{"formula": "Hf3S4SeTe", "sg": "P3m1", "case": "(0001) in-plane biaxial strain of +0.8%", "xc": "DFT-LDA", "computed bandgap energy [eV]": 0.00}
{"formula": "Ti4InGaN2", "sg": "P-6m2", "case": "(10-10) facet, terminated by In (out of Ti2In), with 2 Ti (out of Ti2Ga) and 2 N beneath and, on the other side, terminated by Ga (out of Ti2Ga), with 2 Ti (out of Ti2In) and 2 N beneath", "xc": "r²SCAN", "averaged surface energy E_surf [J m-2]": 1.64, "average isotropic surface stress (positive = tensile) [N/m]": 2.2}